DFT results

crystal & symmetry & theory & softest optical mode frequency at q = 0 (negative if unstable) [cm⁻¹] & mean coefficient of linear thermal expansion at T = 300 K [×10⁻⁶ K⁻¹] & Gruneisen gamma at 300 K & C$_p$ at 300 K [J/(mol K)] & S(298.15 K) [J/(mol K)] \\
\hline
tetragonal In$_4$PAsSb$_2$ & P$\bar{4}$2m, No. 111 & r²SCAN & 46.85 & 5.092 & 0.620 & 190.56 & 318.72 \\
orthorhombic hafnium monosilicide (HfSi) & Cmcm, No. 63 & r²SCAN & 117.8 & 7.335 & 1.639 & 44.76 & 54.04 \\